RPBE predicts that Ti2CoSi (space group F-43m) has a unit cell volume (Z = 4) of 223.4 Å³. DFT (r2SCAN) gives Sc6Au2CO (space group Fm-3m) a unit cell volume of 688.0 Å³, a number of atoms in the cell of 40 and a volume per atom of 17.20 Å³. DFT (LDA) predicts that InAlNSb (space group P3m1) has a unit cell volume (Z = 1) of 83.29 Å³. DFT-PBE predicts that K4CdAs2 (space group R-3m) has a unit cell volume (hexagonal axes, Z = 3) of 829.0 Å³. DFT (r2SCAN) predicts that Nb5MoCo4 (space group P4/mmm) (remark: doubtful: a missing or small moment may come from starting with too little spin, or none) has a unit cell volume (10 atoms) of 145.6 Å³. DFT (r2SCAN) gives Ru2Os8B13H (space group R3m) a unit cell volume (hexagonal axes, Z = 3) of 682.6 Å³. DFT (r2SCAN) gives MgCdCu2Te4 (space group I-4m2) a unit cell volume of 384.2 Å³ and a number of formula units Z of 2. PET-OMAD-S (machine-learned potential) gives Ga3In3As2Sb4 (space group Cm) a unit cell volume (24 atoms) of 704.7 Å³. DFT-PBEsol gives yttrium oxytelluride (space group I4/mmm) a unit cell volume of 186.1 Å³, a number of atoms in the cell of 10 and a volume per atom of 18.61 Å³. N12 predicts that Nb6GaSn (space group Pm-3) has a unit cell volume (8 atoms) of 140.8 Å³. MS0 gives Sc2CdSi2 (space group P4/mbm) a unit cell volume (Z = 2) of 185.8 Å³. mBEEF gives ZnAl2SnN4 (space group I-4) a unit cell volume (Z = 2) of 189.3 Å³. DFT (r2SCAN) predicts that BaLaLuTiO6 (space group Pc) has a unit cell volume of 274.6 Å³ and a number of formula units Z of 2. WC predicts that TaAs2 (space group C2/m) has a unit cell volume (Z = 4) of 213.9 Å³. EAM (force field) predicts that PtPd4Ag2Au2 (space group Immm) has a unit cell volume (18 atoms) of 281.0 Å³ and a volume per atom of 15.61 Å³. DFT (r2SCAN) gives BaIn(AsO4)2 (space group C2/m) a unit cell volume of 375.8 Å³ and a number of atoms in the cell of 24. MACE-MPA-0 (machine-learned potential) predicts that Hf2ZrNbN4 (space group Pmmm) has a unit cell volume (8 atoms) of 93.36 Å³. r2SCAN+rVV10 gives K4CrAgAs3 (space group P21/m) a unit cell volume of 541.8 Å³ and a number of formula units Z of 2. r2SCAN+D3(BJ)-ATM predicts that In5AlN6 (space group P31m) has a unit cell volume (12 atoms) of 173.7 Å³. r2SCAN+rVV10 gives Cs2Cr3S4 (space group Cm) a unit cell volume (18 atoms) of 475.0 Å³. DFT (r2SCAN) predicts that Mg2Hf2VN5 (space group C2/m) has a unit cell volume (40 atoms) of 426.0 Å³. N12 predicts that ScMoB2 (space group Amm2) has a unit cell volume of 89.38 Å³, a number of formula units Z of 2 and a volume per atom of 11.17 Å³. DFT (r2SCAN) predicts that La6Cu16Al7 (space group Fm-3m) has a unit cell volume (Z = 4) of 2035 Å³. GFN1-xTB (tight binding) predicts that indium monophosphide has a unit cell volume of 213.3 Å³ and a number of formula units Z of 4.